Computed values

According to r2SCAN, PtNi6Co5 in Cmmm (remark: metallic, and in good metals electrons carry most of the heat) has a ratio of bulk to shear moduli (K/G) of 2.44, a speed of longitudinal sound waves of 5.72 km/s, a shear-wave speed c_s of 2.95 km/s, an average elastic wave velocity v_m of 3.30 km/s, a Debye temperature T_D of 441 K and a lower limit of lattice thermal conductivity of 1.3 W/(m·K).
At the r2SCAN level, IrNi2Hf2 in P4/mbm shows a reflectivity at 450 nm of 45 %, a reflectivity at 550 nm of 53 %, a reflectivity at 633 nm of 56 % and a reflectivity at 650 nm of 57 %.
At the r2SCAN level, Cu4Pd in P4_2/m shows a real part ε_1 of the complex permittivity for 633 nm light of -11 and an optical dielectric constant (imaginary part, 633 nm) of 14.
At the r2SCAN level, L21 InCu2Ho shows a L* value of 77, a color coordinate a* of -6, a CIE b* of 7 and a CIELAB chroma C* of 10.
According to r2SCAN, L12 Cu3Al in Pm-3m has a Drude plasma frequency of 9.0 eV, an RMS Fermi speed of 1.15 ×10⁶ m/s, an electron–phonon coupling-weighted log-average phonon energy ħω_log of 17 meV, an α²F(ω)/ω-weighted RMS phonon energy of 22 meV, a λ⟨ω²⟩ of 130 meV² and an energy below which phonons contribute 50% of the EPC constant λ of 17 meV.
At the HSE06 level, RuRhP in F-43m shows a DOS near E_F (about ±0.2 eV) of 0.637 states/eV per atom and an average electron speed at the Fermi level of 6.902 10⁵ m/s.
According to r2SCAN+rVV10 shifted to the HSE06 gap, SnMg2Rb3Cl9 in P-3m1 has a long-wavelength limit of the optical refractive index n_∞ of 1.78, an electronic dielectric constant of 3.16, a n at 589 nm of 1.82, a long-wavelength Δn of 0.009, an optical birefringence at 589 nm of 0.008 and a reciprocal dispersive power of 25.
At the r2SCAN level, Sc7CoCl12 in R-3 shows a computed minimum vertical gap between the valence and conduction bands of 0.26 eV.
At the r2SCAN+rVV10 with HSE06 band edges level, InAs(110) with a MgTe2O5(001) overlayer shows a band offset VBM(MgTe2O5) − VBM(InAs) of -0.70 eV and a band offset CBM(MgTe2O5) − CBM(InAs) of 2.28 eV.
According to r2SCAN, Er2Pt/GaAs(001) has an interfacial energy of -1.03 J/m².
At the r2SCAN level, fcc Pd shows a volume magnetization μ_0M of 0.32 T and a spin polarization at the Fermi level of -79 %.
At the r2SCAN level, SnTiSc2C in P4/mmm shows a Bader volume averaged over Sc sites of 11.2 Å³, a Bader volume averaged over Ti sites of 12.6 Å³, a Bader volume averaged over Sn sites of 35.8 Å³ and a Bader volume averaged over C sites of 16.4 Å³.